HSE06 + spin-orbit coupling predicts that Cd3MgTe4 [#121] has a Seebeck coefficient along a at zero doping and T = 900 K of -620 μV/K and an intrinsic c-axis thermopower at 900 K of -611 μV/K.
HSE06 hybrid DFT gives AlCd3O6Sc [#160] (at 16 GPa) a lowest zone-center optical phonon frequency (negative if imaginary) of -36.22 1/cm.
HSE06 + spin-orbit coupling gives mobile holes (h⁺) in Ag2S4SnSr [#23] a maximum power factor divided by relaxation time at room temperature of 3.1 ×10¹⁰ W/(m K² s), a maximum power factor divided by relaxation time at 600 K of 8.5 ×10¹⁰ W/(m K² s) and a maximum power factor divided by relaxation time at 900 K of 15 ×10¹⁰ W/(m K² s).
r2SCAN meta-GGA gives Mg2Pd5 [#15] a mean Bader charge on magnesium atoms of 1.59 e and a mean Bader charge on palladium atoms of -0.64 e.